First-principles data

formula & symmetry & theory & volume of the MLFF-optimized structure without DFT optimization [Å^3/atom] & MLIP formation energy (MLIP-relaxed structure, no DFT relaxation) [eV/atom] & ΔE_MLIP vs. competing phases (MLIP-relaxed, not DFT-relaxed) [meV per atom] \\
\hline
HfRu2PdIn2 & P4/mmm & a learned potential, on a structure that the potential relaxed and DFT didn't & 16.58 & -0.555 & 0.0 \\
ScBC & Cmcm & a learned potential, on a structure that the potential relaxed and DFT didn't & 10.66 & -0.586 & 103 \\